LuYNCl3 (#11) | HSE06 | energy of formation -2.2 eV per atom